Calculated properties

[HSE06+SOC] CuHg2AlS4 in I-4, holes: maximum S²σ/τ at 300 K = 19 ×10¹⁰ W/(m K² s), maximum S²σ/τ at 600 K = 47 ×10¹⁰ W/(m K² s), maximum S²σ/τ at 900 K = 67 ×10¹⁰ W/(m K² s)
[HSE] willemite-type Zn2GeO4, -3% uniaxial strain along [0001]: average lateral strain = 0.925 %
[r²SCAN] La3Ni2Ga4 in C2/m: elastic constant C11 = 131 GPa, elastic constant C12 = 58.2 GPa, elastic constant C13 = 37.4 GPa, elastic constant C22 = 126 GPa, elastic constant C23 = 53.3 GPa, elastic constant C33 = 107 GPa
[r²SCAN] CaAg3 intermetallic in R-3m: ⟨q_Bader⟩(Ca) = 1.40 e, ⟨q_Bader⟩(Ag) = -0.47 e